Calculated properties

When orthorhombic AlBP2 (space group Pmn2_1) is calculated with MACE-MPA-0 (machine-learned potential), the volume of the unit cell (8 atoms) is 126.0 Å³ and the volume per atom is 15.75 Å³.
We ran r²SCAN on cubic NbV2 (space group Fd-3m) and found that its volume of the unit cell is 361.9 Å³ and its number of atoms in the cell is 24.
We ran r2SCAN+rVV10 on Cs2AuP7 (space group P1) and found that its volume of the unit cell (Z = 1) is 323.6 Å³ and its volume per atom is 32.36 Å³.
We ran vdW-DF-cx on NaYO2 (space group P63/mmc) and found that its volume of the unit cell (8 atoms) is 113.0 Å³.
We ran SevenNet-0 (machine-learned potential) on tetragonal BaSrZr2O6 (space group P4/mmm) and found that its volume of the unit cell is 151.0 Å³ and its number of formula units Z is 1.
We ran r2SCAN+D4 on monoclinic C14H10N2 (space group P2_1/c) and found that its volume of the unit cell is 469.2 Å³ and its number of atoms in the cell is 52.
When monoclinic Cs2RbKV2O7 (space group C2/m) is calculated with r²SCAN, the volume of the unit cell (Z = 2) is 516.9 Å³.
When AuIn (space group Pm-3m) is calculated with GGA-PBE, the volume of the unit cell is 42.88 Å³, the number of atoms in the cell is 2 and the volume per atom is 21.44 Å³.
We ran GGA-PBEsol on monoclinic WMoSi4 (space group C2/m) and found that its volume of the unit cell is 160.4 Å³ and its number of formula units Z is 2.
We ran r²SCAN on chalcopyrite MgGeAs2 and found that its volume of the unit cell is 394.4 Å³ and its number of atoms in the cell is 16.
When orthorhombic TiIn2 (space group Cmmm) is calculated with r²SCAN, the volume of the unit cell is 242.8 Å³, the number of formula units Z is 4 and the volume per atom is 20.23 Å³.
When Cu2BeGeSe4 (space group I-42m) is calculated with r²SCAN, the volume of the unit cell (Z = 2) is 324.8 Å³.
When LiCmTe2 (space group R-3m) is calculated with r2SCAN+rVV10, the volume of the unit cell (hexagonal axes, 12 atoms) is 352.7 Å³.
We ran GGA-PBEsol on trigonal GeSi2 (space group P3m1) and found that its volume of the unit cell (6 atoms) is 125.9 Å³.
We ran r2SCAN+D3(BJ) on rhombohedral OsCl2F6 (space group R-3) (remark: doubtful) and found that its volume of the unit cell (hexagonal axes, 27 atoms) is 454.2 Å³.
When monoclinic Ba2Cd(BO3)2 (space group C2/m) is calculated with r²SCAN, the volume of the unit cell (22 atoms) is 300.1 Å³.
We ran r2SCAN+U on clinopyroxene NaGe2VO6 and found that its volume of the unit cell (40 atoms) is 463.6 Å³.
When tetragonal Sc2Rh4Zn2B (space group I4/mmm) is calculated with HSE06, the volume of the unit cell (18 atoms) is 255.8 Å³.
When rhombohedral RbGeI3 is calculated with PET-OMat-S (machine-learned potential), the volume of the unit cell (hexagonal axes) is 696.8 Å³ and the number of atoms in the cell is 15.
We ran HSE06 on Mg2InSbO6 (space group R3) and found that its volume of the unit cell (hexagonal axes, Z = 3) is 336.6 Å³.
When GeSb2Te4 (space group I-4m2) is calculated with PET-MAD-S 1.6 (machine-learned potential), the volume of the unit cell (14 atoms) is 445.2 Å³.
When hexagonal Na3Bi2(PO4)3 (space group P6_3/m) is calculated with r²SCAN, the volume of the unit cell is 550.8 Å³ and the number of formula units Z is 2.
We ran rev-vdW-DF2 on trigonal AlB3N2P2 (space group P3m1) and found that its volume of the unit cell (8 atoms) is 110.7 Å³.
When orthorhombic Ni5IrPt6 (space group Immm) is calculated with r²SCAN, the volume of the unit cell is 322.1 Å³ and the number of formula units Z is 2.